crystal	space group	functional	result
MnFe3Co4B4	Amm2	DFT-PBEsol	volume of the unit cell 203.7 Å³; number of atoms in the cell 24; volume per atom 8.487 Å³
Cs3GeF7	P4/mbm	DFT-r2SCAN	volume of the unit cell (22 atoms) 436.5 Å³
W2Re5Fe6	R-3m	DFT-r2SCAN	volume of the unit cell (hexagonal axes, 39 atoms) 513.2 Å³
LaMnNi4	P6/mmm	DFT-PBE	volume of the unit cell (Z = 3) 268.9 Å³
aluminium phosphide (AlP)	R3m	DFT-r2SCAN	volume of the unit cell (hexagonal axes) 370.1 Å³; number of atoms in the cell 18
3R-molybdenum disulphide	R3m	DFT (LDA)	volume of the unit cell (hexagonal axes) 151.5 Å³; number of atoms in the cell 9
CuGaO2	Pna21	DFT-r2SCAN	volume of the unit cell 188.3 Å³; number of formula units Z 4; volume per atom 11.77 Å³
Ta2Nb2CN3	P-6m2	SevenNet-l3i5 (machine-learned potential)	volume of the unit cell (8 atoms) 89.23 Å³
delafossite LuAgO2	R-3m	PET-OMAD-S (machine-learned potential)	volume of the unit cell (hexagonal axes, Z = 3) 183.7 Å³
Ba5OSe4	I4/mmm	DFT-PBEsol	volume of the unit cell (20 atoms) 662.3 Å³
perovskite potassium magnesium trifluoride	-	DFT-PBE	volume of the unit cell 66.75 Å³; number of atoms in the cell 5; volume per atom 13.35 Å³
Cu4SnTe4	C2/m	DFT-r2SCAN	volume of the unit cell 1768 Å³; number of formula units Z 8
ordered Hf0.5Ti0.5O2	I-4m2	DFT-r2SCAN	volume of the unit cell 152.5 Å³; number of atoms in the cell 12
Al6P2As3Sb	P-4m2	DFT-PBEsol	volume of the unit cell 275.5 Å³; number of formula units Z 1
monoclinic Mo9O26	P2/c	r2SCANh	volume of the unit cell 995.4 Å³; number of atoms in the cell 70
Nb4AgAlC2	P-6m2	PET-OMat-S (machine-learned potential)	volume of the unit cell (8 atoms) 121.2 Å³
GaB4As4Sb	Imm2	DFT-HSE06	volume of the unit cell (Z = 2) 321.9 Å³
SmHgW2O8	P-1	r2SCAN+rVV10	volume of the unit cell (Z = 2) 344.6 Å³
rhombohedral BiAlO3	R3c	DFT-r2SCAN	volume of the unit cell (hexagonal axes, Z = 6) 333.9 Å³
hedenbergite (CaFeSi2O6)	-	r2SCAN+U+rVV10	volume of the unit cell 446.8 Å³; number of atoms in the cell 40
PuRhH3	Pm-3m	DFT-r2SCAN	volume of the unit cell (5 atoms) 51.20 Å³
AgInB2C2	P-3m1	DFT-PBEsol	volume of the unit cell (6 atoms) 65.75 Å³
LiNaAlGaS4	I-4	optB86b-vdW	volume of the unit cell 343.0 Å³; number of formula units Z 2
Na2Cu2PH	Pmmn	DFT-HSE06	volume of the unit cell (12 atoms) 237.2 Å³